{"compound": "PdP2 (palladium diphosphide)", "space_group": "C2/c", "method": "DFT (LDA)", "remark": "doubtful: it includes the strain energy of another functional's geometry", "enthalpy of formation [eV/atom]": -0.5}
{"compound": "ScTaC", "space_group": "Pmmn", "method": "the Boltzmann equation for a metal (r2SCAN, scaled by Ziman's formula, with PBEsol's spin-orbit correction)", "Ziman resistivity ρ_e-ph at T = 77 K (r²SCAN plus SOC correction, if any) [uOhm cm]": 2.57}
{"compound": "Bi2Se2IBr", "space_group": "P3m1", "method": "r2SCAN+rVV10", "theoretical E_g (direct) [eV]": 1.52, "theoretical band gap including spin-orbit coupling [eV]": 0.64}
{"compound": "R-niobia(001) slab", "system": "top layer O, then Nb, from the bulk band edges", "observed": "Nb2O5 (phase not stated): surface ionisation energy = 7.79 eV", "method": "DFT-HSE06", "valence band maximum below the vacuum level [eV]": 9.4}
{"compound": "BaSr2O3", "space_group": "P-3m1", "system": "Ba-site vacancy", "method": "r2SCAN with HSE06 band edges", "remark": "further charges may be stable", "E(−1/−2) - E_VBM [eV]": 1.05, "E_CBM - E(−1/−2) [eV]": 3.11}
{"compound": "Fe2CoCuB4", "space_group": "Imm2", "method": "DFT-PBEsol", "length of lattice vector a [Å]": 2.898, "b [Å]": 2.974, "c-axis lattice parameter [Å]": 14.59, "D_calc [g/cm³]": 7.328, "average distance from each atom to its closest neighbor [Å]": 1.938, "d_min(Fe–first shell) [Å]": 1.999}
{"compound": "Gd2Ni12P7", "space_group": "P-6", "method": "DFT-r2SCAN", "mean Bader atomic volume of gadolinium [Å^3]": 15.1, "mean Bader atomic volume of nickel [Å^3]": 10.6, "mean Bader atomic volume of phosphorus [Å^3]": 14.4}
{"compound": "Nb2Ga3Al4", "space_group": "C2/m", "method": "DFT-r2SCAN", "DOS at E_F [per eV per atom]": 0.35}